Mg8InGa5 [I-4] by r2SCAN meta-GGA → electronic density of states at the Fermi level N(EF) 0.47 per eV per atom
Ti3NbMo2Al4 [#1] by PET-OMAD-S (machine-learned potential) → speed of sound (shear waves, polycrystal) 3.349 km/s, θD from the mean sound velocity 444.5 K
Yb4Mg4Fe3H22 [#215] by r2SCAN meta-GGA → bulk/shear modulus ratio 1.40, longitudinal sound velocity 4.94 km/s, transverse acoustic velocity 2.99 km/s, mean sound velocity vm 3.31 km/s, Debye temp. 481 K, minimum phonon thermal conductivity 1.4 W/mK
amorphous Zr95Lu5 oxide by r²SCAN+rVV10 (remark: a learned potential made the glass) → density 5.595 g/cm3, E 127.907 GPa, average cation coordination number 6.468, bond length averaged over all bonds 2.140 Å, ΔEf -3.660 eV/atom
half-Heusler ScNiSb, nitrogen dopant on an antimony site (N_Sb) by r²SCAN with HSE06 band edges → unpaired-spin count for q = 0 0.00, unpaired-spin count for q = -1 1
Na2ErWO4(PO4) [Ibca] by HSE06 hybrid DFT (remark: 4f levels left out) → calculated energy band gap 6.5 eV
Ca2Zn4GaSi3 [#115] by r2SCAN meta-GGA → Zn 3d electron count per atom (filled states) 9.9, band center ε_3d − EF of occupied Zn states -7.99 eV, Ga 4s electron count per atom (filled states) 1.5, band center ε_4s − EF of occupied Ga states -6.47 eV, Ga 4p electron count per atom (filled states) 2.9, band center ε_4p − EF of occupied Ga states -3.60 eV
CaZn [#63], neutral helium interstitial defect (He_i), supercell size: 24 atoms, chemical potential limit: Zn-rich by PET-OMat-S (machine-learned potential) → energy of formation 0.0 eV
Ba3P2S8 [#164], holes in the valence band by r²SCAN + SOC → highest power factor normalised by the relaxation time at 300 K 6.0 ×10¹⁰ W/(m K² s), highest power factor normalised by the relaxation time at 600 K 16 ×10¹⁰ W/(m K² s), highest power factor normalised by the relaxation time at 900 K 27 ×10¹⁰ W/(m K² s)
CaAg2(CO3)2 [#148] by HSE06 hybrid DFT → calculated smallest direct gap 3.82 eV
Ba2(AsO4)F [C2/m] by r²SCAN+rVV10 → magnetic moment per atom 0.0 μ_B/atom
Rb3HoY2Te6 [#12] by HSE06 hybrid DFT (remark: 4f levels left out) → calculated smallest direct gap 2.66 eV, calculated band gap including spin-orbit coupling 1.70 eV, calculated spin-orbit-corrected direct band-gap energy 2.54 eV
VSbP [#3] by r²SCAN+rVV10 → density 5.89 g/cm3, E_hull (compound itself excluded from the hull) 124 meV per atom, atomization energy per atom 4.26 eV/atom, electronic density of states at the Fermi level N(EF) 0.38 per eV per atom
HfTiAl2 [P4/mmm] by r2SCAN meta-GGA → log-log slope of magnetic moment versus volume 4.92, bulk modulus B 113 GPa
MgCdHgSe3 [P3m1] by GLLB-SC → directionally averaged hole effective mass (harmonic mean) 0.212 m_0
ordered Cd0.75Zn0.25S [#215], lithium dopant on a cadmium site (Li_Cd) by HSE06 hybrid DFT → charge-state transition level (-/+) referenced to the VBM 0.40 eV, charge-state transition level (-/+) under the CBM 1.93 eV
Cu2Pd3O8 [#12] by HSE06 hybrid DFT → calculated energy band gap 2.1 eV
MnInHfS3 [#63] by r2SCAN meta-GGA → E_f -1.2 eV/atom
Zr3Fe8Co [#160] by r²SCAN + SOC → orbital moment μL of Co for spins parallel to the c axis 0.123 Bohr magnetons, orbital moment of Co for a-axis magnetisation 0.120 Bohr magnetons
Sr2AgAu6Ge [#12] by r2SCAN meta-GGA → interband ε2 at 3 eV 5.9, interband ε2 at 5 eV 4.4
Ag4Au4Sn [#139] by r2SCAN meta-GGA → DOS at EF with SOC 0.27 per eV per atom
Ca2Pd3Sb [R-3m] by r2SCAN meta-GGA → a-axis length 5.670 Å, unit cell dimension c 13.07 Å, density 7.134 g/cm3, average nearest-neighbor distance ⟨dNN⟩ 2.874 Å
FePd4Zn3 [#123] by r2SCAN meta-GGA → principal EFG component Vzz at the Fe site 3.23 ×10²¹ V/m², ηQ(Fe) 0.00
Sc4FeTe [#15] by r2SCAN meta-GGA → electronic density of states at the Fermi level N(EF) 0.48 per eV per atom